Task: estimate the GGA-PBEsol result for NbS [P-3m1].
Answer: lattice constant a 3.250 Å and lattice constant c 6.603 Å

Task: estimate the r²SCAN result for Ca2PN3 [Cmc21, #36].
Answer: energy of formation -1.27 eV per atom

Task: estimate the r2SCAN + spin-orbit coupling result for negative charge carriers (e⁻) in IrSb3 (iridium triantimonide) [Im-3, #204] (remark: The undoped crystal's own electrons and holes change the coefficient by 10 μV/K or more up to 10¹⁸ per cm³ at 600 K and up to 10¹⁹ at 900 K, and the second set's often at heavier doping and lower temperature too. Those values, of which some even have their sign reversed, hang on the gap, and on giving electrons and holes the same relaxation time. HSE06 gives these bands a gap of 0.70 eV).
Answer: Seebeck coefficient at 600 K (doping 1e+18 per cm³) -424 μV/K, Seebeck coefficient at 600 K (doping 1e+19 per cm³) -318 μV/K, Seebeck coefficient at 600 K (doping 1e+20 per cm³) -178 μV/K and Seebeck coefficient at 600 K (doping 1e+21 per cm³) -100 μV/K

Task: estimate the r²SCAN result for YPdSi2 [Pnma].
Answer: nearest neighbours (Pd–Si) 2.37 Å, nearest neighbours (Si–Si) 2.39 Å and nearest neighbours (Y–Si) 2.96 Å

Q: What does HISS give for Re substituting for Sc in rock-salt ScSe [Fm-3m] (6.25% Re)?
A: The density of states within about 0.4 eV of the Fermi level is 0.399 states/eV per atom.

Task: estimate the r²SCAN result for MgP (magnesium phosphide) [P42/mnm, #136].
Answer: mean Bader charge (Mg) 1.61 e and mean Bader charge (P) -1.61 e

Q: What does r²SCAN give for α-lead dioxide [Pbcn, #60]?
A: The electron-phonon coupling λ with 0.1 electrons per atom in r2SCAN is 0.42, the logarithmic mean energy of the phonons that couple with 0.1 electrons per atom in r2SCAN is 32.8 meV, the superconducting temperature by anisotropic theory with 0.1 electrons per atom in r2SCAN is 1.8 K and the superconducting temperature with 0.1 electrons per atom in r2SCAN is 1.7 K.

Task: estimate the r²SCAN result for Ru2P on 3C-SiC(001).
Answer: interface energy 1.18 J/m²

Q: What does r2SCAN + spin-orbit coupling give for negative charge carriers (e⁻) in BaY2F8 (BYF) [C2/m, #12]?
A: The Seebeck coefficient at 300 K (doping 1e+18 per cm³) is -525 μV/K, the Seebeck coefficient at 300 K (doping 1e+19 per cm³) is -330 μV/K, the Seebeck coefficient at 300 K (doping 1e+20 per cm³) is -160 μV/K and the Seebeck coefficient at 300 K (doping 1e+21 per cm³) is -80 μV/K.

Q: What does optPBE-vdW give for C28H20F4N6 [P21/m] (at 3 GPa) (remark: doubtful: the cell isn't fully relaxed; without LO-TO splitting)?
A: The top optical phonon is 3396 cm⁻¹.

Task: estimate the r²SCAN result for Na2CdPb [F-43m].
Answer: states at the Fermi level 0.099 per eV per atom

Q: What does r2SCAN+U give for BaFeF4 (barium iron fluoride) [Cmc21, #36]?
A: The rms displacement along one axis at 298 K (Ba) is 0.114 Å, the rms displacement along one axis at 298 K (Fe) is 0.092 Å and the rms displacement along one axis at 298 K (F) is 0.136 Å.